DFT results

MACE-MPA-0+D3(BJ) (machine-learned potential) gives Ca2CdPBi in Cmc2_1 a cell volume V of 521.3 Å³ and a number of formula units Z of 4.
PET-OMAD-S (machine-learned potential) gives Cu2Al3 in C2/m a cell volume V of 138.0 Å³ and a number of atoms in the cell of 10.
PET-MAD-S 1.6 (machine-learned potential) gives CaPd2Sn in Pmmn a cell volume V of 171.6 Å³ and a number of atoms in the cell of 8.
r²SCAN gives Pb3Cd2S5 in R-3m a cell volume V (hexagonal axes) of 719.0 Å³, a number of formula units Z of 3 and a volume per atom of 23.97 Å³.
GGA-PBEsol predicts that ZrGeSi2O8 in C2/m has a cell volume V (24 atoms) of 227.1 Å³ and a volume per atom of 9.464 Å³.
HSE06+D3(BJ) gives NbPtS4 in P2/m a cell volume V (6 atoms) of 110.4 Å³ and a volume per atom of 18.39 Å³.
r²SCAN predicts that MgHg3RhNi in C2/m has a cell volume V of 239.6 Å³ and a number of formula units Z of 2.
r²SCAN+U gives HfV2O5 in Cmc2_1 a cell volume V (Z = 4) of 395.2 Å³.
PET-OMat-S (machine-learned potential) predicts that ZrNbC in P-62m has a cell volume V of 129.5 Å³ and a number of atoms in the cell of 9.
DFT-LDA gives K2PbBr6 in I4/m a cell volume V (Z = 2) of 539.5 Å³.
r²SCAN predicts that LuIrSn in P-62m has a cell volume V of 181.9 Å³, a number of formula units Z of 3 and a volume per atom of 20.21 Å³.
DFT-LDA predicts that In2Al5P3Sb4 in R3m has a cell volume V (hexagonal axes) of 1101 Å³, a number of atoms in the cell of 42 and a volume per atom of 26.22 Å³.
r²SCAN+U predicts that HgMoO4 in I4_1/a has a cell volume V (24 atoms) of 311.8 Å³.
r²SCAN+rVV10 predicts that MgZn3O4 in P3m1 has a cell volume V of 93.70 Å³ and a number of formula units Z of 1.
r²SCAN predicts that SmCo3B2 in P6/mmm has a cell volume V (Z = 1) of 66.06 Å³ and a volume per atom of 11.01 Å³.
r²SCAN gives Ca9Si3Sb2 in I-4m2 a cell volume V of 948.9 Å³ and a number of atoms in the cell of 28.
rVV10 predicts that Ta2Te2Se in C2/m has a cell volume V of 511.8 Å³, a number of formula units Z of 4 and a volume per atom of 25.59 Å³.
GGA-PBEsol gives LaCu3Si in P4mm a cell volume V of 83.61 Å³ and a number of atoms in the cell of 5.
GGA-PBEsol predicts that GaSc3N3As in P3m1 has a cell volume V of 126.7 Å³ and a number of formula units Z of 1.
MACE-MPA-0 (machine-learned potential) gives CuAl in P3m1 a cell volume V of 55.27 Å³ and a number of atoms in the cell of 4.
r²SCAN gives SrAl2As2O7 in R-3c a cell volume V (hexagonal axes, Z = 6) of 1103 Å³.
r²SCAN predicts that HfRuC in P-62m has a cell volume V (Z = 3) of 111.4 Å³ and a volume per atom of 12.38 Å³.
HSEsol predicts that KErS2 in R-3m (remark: not the ground state) has a cell volume V (hexagonal axes) of 297.0 Å³, a number of formula units Z of 3 and a volume per atom of 24.75 Å³.
N12 predicts that NbRh2 in P6_3/mmc has a cell volume V of 90.01 Å³, a number of atoms in the cell of 6 and a volume per atom of 15.00 Å³.
r²SCAN predicts that Mg4Zr12C3N13 in R-3m has a cell volume V (hexagonal axes) of 1142 Å³, a number of atoms in the cell of 96 and a volume per atom of 11.90 Å³.
PET-MAD-S 1.6 (machine-learned potential) predicts that Al4N3F3 in C2 has a cell volume V of 194.2 Å³, a number of formula units Z of 2 and a volume per atom of 9.709 Å³.
r²SCAN gives Sc4Ni3PtSb4 in P-43m a cell volume V (Z = 1) of 233.8 Å³ and a volume per atom of 19.49 Å³.
GGA-PBEsol predicts that CsK2Au3As2 in R-3m has a cell volume V (hexagonal axes, Z = 3) of 671.8 Å³.
GGA-PBEsol predicts that CsRbTe in P4/nmm has a cell volume V of 319.9 Å³ and a number of atoms in the cell of 6.
SevenNet-0 (machine-learned potential) gives Mg2PtZn in P63/mmc a cell volume V (8 atoms) of 143.2 Å³.
PET-MAD-S 1.6 (machine-learned potential) predicts that VRhIn in P4/nmm has a cell volume V of 97.83 Å³, a number of formula units Z of 2 and a volume per atom of 16.31 Å³.
MS1 predicts that Na2Al2Po3Te in Fmm2 has a cell volume V of 986.5 Å³ and a number of formula units Z of 4.